tetragonal Fr2AuI5 [I4mm]
functional: r2SCAN+rVV10
unit-cell volume (16 atoms): 749.6 Å³

trigonal Ti3Au4N2 [P-3m1]
functional: r2SCAN
unit-cell volume (Z = 1): 126.2 Å³
volume per atom: 14.02 Å³